| formula | symmetry | system | theory | result |
|---|---|---|---|---|
| barium yttrium selenide (BaY₂Se₄) | Cmcm, orthorhombic | - | r2SCAN+rVV10 | B/G ratio 1.96; longitudinal elastic wave velocity (v_l) 4.29 km/s; shear wave velocity 2.36 km/s; average elastic wave velocity v_m 2.63 km/s; Debye temperature T_D 256 K; minimum lattice thermal conductivity 0.53 W/mK |
| B₇O₃N₅ | R3m, rhombohedral | - | DFT-r2SCAN | elastic shear modulus 310 GPa; E-modulus 710 GPa |
| Sr-In compound Sr₃In₅ | Cmcm, orthorhombic | (001) surface plane, outermost layer half a layer of SrIn, subsurface Sr | DFT-r2SCAN | workfunction 2.80 eV |
| calcium platinum oxide (CaPt₃O₄) | Pm3̄n, cubic | - | DFT-r2SCAN | 3d-projected local density of states at the Fermi level per eV per calcium atom 0.006; 5d-projected local density of states at the Fermi level per eV per platinum atom 0.26; 2p-projected local density of states at the Fermi level per eV per oxygen atom 0.032 |